When AgNi3Al4 [P-4m2, no. 115] is calculated with PBEsol+DMFT, the largest paramagnetic-state d-shell local moment at long times is 0.069 μ_B, the largest instantaneous d-shell moment m_inst is 0.962 μ_B and the mass enhancement factor is 1.197.
When W3NbSe6Te2 [P-6m2, no. 187] is calculated with PBEsol+DMFT, the largest paramagnetic-state d-shell local moment at long times is 0.276 μ_B, the largest instantaneous d-shell moment m_inst is 1.754 μ_B and the mass enhancement factor is 1.130.
We ran PBEsol+DMFT on AgNiCo2 [I4/mmm, no. 139] and found that its largest paramagnetic-state d-shell local moment at long times is 1.513 μ_B and its largest instantaneous d-shell moment m_inst is 1.826 μ_B.
When Ba substituting for Sr in SrYNi2Ge4 [C2] (1 in 4) is calculated with PBEsol+DMFT, the largest paramagnetic-state d-shell local moment at long times is 0.066 μ_B and the largest instantaneous d-shell moment m_inst is 0.986 μ_B.